DFT results

| compound | symmetry | system | theory | remark | result |
|---|---|---|---|---|---|
| Hf2IrN2 | I4/mmm | - | DFT (r2SCAN) | - | formation energy from the elements -0.87 eV per atom |
| (110)-oriented Zn2Ge3O8 surface | P4332 | terminated by a half layer of Ge2O4 over 2 O, from the bulk band edges | hybrid DFT (HSE06) | - | E_vac − E_CBM 4.62 eV |
| LaInZnSn | Pmmm | - | DFT-PBEsol | - | aggregate compressional wave velocity VP 3.782 km/s; transverse elastic wave velocity in the polycrystal 2.137 km/s; θD from elastic constants 243.8 K |
| Ag2In2Te3S | C2 | indium on the silver site (In_{Ag}), at the allowed chemical potentials that minimize its formation energy | r2SCAN+rVV10 with HSE06 band edges | further charges may be stable | E_form (EF at midgap) 0.80 eV |
| Sc3O4 | Fd-3m | - | DFT (r2SCAN) | the magnetic order is undecided | magnetic moment 0.06 Bohr magnetons per atom |
| AgPdIO6 | P-31c | - | r2SCAN shifted to the HSE06 gap | - | n(E ⊥ c) at 589 nm 4.12; refractive index n in the crystallographic c direction at λ = 589 nm 3.87 |
| Pb4SnS2Se3 | Cm | (010) surface, 6.4 Å film | DFT-PBEsol | - | valence band maximum below the vacuum level 4.40 eV |
| Ca4AgIn | P21/m | - | DFT (r2SCAN) | - | bandwidth of hyperbolic dispersion 0.00 eV; average interband ε₂ between 800 and 2500 nm 35 |
| perovskite LaYO3 | - | zirconium dopant on a lanthanum site (Zr_{La}) | r2SCAN with HSE06 band edges | - | photoluminescence linewidth at 300 K for recombination of a valence-band hole with the defect in charge state 0 0.68 eV |
| CrN2 | P-6m2 | electrons | r2SCAN+SOC | The undoped crystal's own electrons and holes change the coefficient by 10 μV/K or more up to 10¹⁸ per cm³ at 600 K and up to 10²⁰ at 900 K, and the second set's often at heavier doping and lower temperature too. Those values, of which some even have their sign reversed, hang on the gap, and on giving electrons and holes the same relaxation time. r2SCAN usually makes a gap too narrow. HSE06 gives these bands a gap of 0.47 eV | thermoelectric power at 300 K and a carrier density of 1e+18 cm⁻³ -573 μV K⁻¹; thermoelectric power at 300 K and a carrier density of 1e+19 cm⁻³ -376 μV K⁻¹; thermoelectric power at 300 K and a carrier density of 1e+20 cm⁻³ -189 μV K⁻¹; thermoelectric power at 300 K and a carrier density of 1e+21 cm⁻³ -65 μV K⁻¹ |
| CmBr2Cl6 | P-1 | - | r2SCAN+rVV10 | - | calculated energy gap 0.00 eV |
| Ga2UBr6 | P21/c | - | hybrid DFT (HSE06) | - | largest absolute integrated magnetization in any U atomic sphere 1.94 μB |
| Sc2Ag3 | I4/mmm | under an applied pressure of 2.5 GPa | hybrid DFT (HSE06) | - | frequency of the lowest Γ-point optical mode (negative values denote imaginary frequencies) 96.45 cm⁻¹ |
| Sc3NiPd2 | P4/mmm | - | DFT (r2SCAN) | - | mean Bader effective charge QB of Sc 1.56 e; mean Bader effective charge QB of Ni -1.54 e; mean Bader effective charge QB of Pd -1.56 e |
| LiSrPuSe3 | P21/m | - | r2SCAN+rVV10 | - | unsigned quadrupole coupling constant (QCC) of Sr 12.4 MHz; highest zero-field quadrupole resonance frequency of the Sr nuclei 2.04 MHz |
| Cu3GaAl2Se6 | C2 | electrons | r2SCAN+SOC | - | thermoelectric power at 300 K and a carrier density of 1e+18 cm⁻³ -246 μV K⁻¹; thermoelectric power at 300 K and a carrier density of 1e+19 cm⁻³ -91 μV K⁻¹; thermoelectric power at 300 K and a carrier density of 1e+20 cm⁻³ -24 μV K⁻¹ |